At the rSCAN level, titanium tungsten arsenide (TiWAs₂) [Imm2, #44] shows a conventional cell volume of 130.9 Å³ and a number of formula units Z of 2.
At the DFT (PBEsol) level, Fr2KBiH2F4 [I4/mmm] shows a conventional cell volume of 440.9 Å³ and a number of atoms in the cell of 20.
According to r2SCAN meta-GGA, the Ca-Ni-Cu compound CaNi₄Cu₈ [I4/mmm, #139] has a conventional cell volume of 324.2 Å³, a number of atoms in the cell of 26 and a volume per atom of 12.47 Å³.
According to r2SCAN+rVV10, titanium ruthenium phosphide (TiRu₂P₃) [Pnma, #62] has a conventional cell volume (Z = 8) of 682.1 Å³ and a volume per atom of 14.21 Å³.
At the MACE-MPA-0 (machine-learned potential) level, ordered ScAs₀.₂₅Sb₀.₇₅ [Cmmm, #65] shows a conventional cell volume (16 atoms) of 389.1 Å³.
According to r2SCAN+rVV10, ScTeSe [Cmcm, #63] has a conventional cell volume of 318.7 Å³, a number of formula units Z of 4 and a volume per atom of 26.56 Å³.
According to r2SCAN+rVV10, UO3 [Cmmm] has a conventional cell volume of 348.5 Å³, a number of atoms in the cell of 16 and a volume per atom of 21.78 Å³.
According to MACE-MPA-0 (machine-learned potential), ordered Cd₀.₅Hg₀.₅Sn₀.₅Si₀.₅Bi₂ [I4̄, #82] has a conventional cell volume of 599.7 Å³ and a number of atoms in the cell of 16.
At the MACE-MPA-0 (machine-learned potential) level, the Ir-Co-Pt compound IrCo₆Pt [P6̄m2, #187] shows a conventional cell volume (Z = 1) of 96.21 Å³ and a volume per atom of 12.03 Å³.
According to MACE-MPA-0 (machine-learned potential), zirconium silver zinc carbide (ZrAgZnC₂) [I4̄m2, #119] has a conventional cell volume of 192.3 Å³ and a number of formula units Z of 2.
At the DFT (PBE) level, Sn₃Si₂GeO₁₂ [P1, #1] shows a conventional cell volume of 289.0 Å³ and a number of atoms in the cell of 18.
At the r2SCAN meta-GGA level, the Hf-Pt-Al compound HfPt₅Al [P4/mmm, #123] shows a conventional cell volume of 112.9 Å³ and a number of atoms in the cell of 7.
At the r2SCAN meta-GGA level, AgSnTlS3 [Cmcm] shows a conventional cell volume of 576.5 Å³ and a number of atoms in the cell of 24.
At the r2SCAN meta-GGA level, Mg2PdAl [P63/mmc] shows a conventional cell volume (Z = 2) of 144.1 Å³ and a volume per atom of 18.01 Å³.
At the r2SCAN+D3(BJ) level, hafnium triselenide [P2₁/m, #11] shows a conventional cell volume (Z = 2) of 188.5 Å³.
According to optPBE-vdW, beryllium tin lead arsenide (Be₂SnPbAs₄) [I4̄, #82] has a conventional cell volume of 379.0 Å³ and a number of formula units Z of 2.